Computed values

| crystal | symmetry | method | volume of the conventional unit cell [Å³] | number of atoms in the cell |
|---|---|---|---|---|
| Ga3AlN2As2 | Cmm2 | DFT-PBEsol | 259.5 | 16 |